| formula | symmetry | system | functional | result |
|---|---|---|---|---|
| 2H-tantalum diselenide | P6_3/mmc | - | r2SCAN meta-GGA | lowest principal plasma energy 1.05 eV; ratio of the two largest principal plasma energies (smaller/larger) 1; solar absorptance αs (flat surface) 70 %; luminous transmittance in daylight (10 nm film) 66 %; −ε1/ε2 at 633 nm 0.00; optical reflectance for 633 nm light 23 % |
| Al7Ag6O12 | P-31m | - | r2SCAN meta-GGA | lowest principal plasma energy 0.11 eV; ratio of the two largest principal plasma energies (smaller/larger) 1; solar absorptance αs (flat surface) 69 %; luminous transmittance in daylight (10 nm film) 81 %; −ε1/ε2 at 633 nm 0.00; optical reflectance for 633 nm light 11 % |
| Na3W2O7 | P42/mnm | - | r2SCAN+rVV10 | lowest principal plasma energy 0.27 eV; ratio of the two largest principal plasma energies (smaller/larger) 1; solar absorptance αs (flat surface) 65 %; luminous transmittance in daylight (10 nm film) 97 %; −ε1/ε2 at 633 nm 0.00; optical reflectance for 633 nm light 6 % |
| MgAl2Zr7N11 | Cm | wavelength: 555, thickness: 200 | r2SCAN meta-GGA | lowest principal plasma energy 0.11 eV; optical reflectance for 555 nm light 11 %; redness (a*) 6; C* 21 |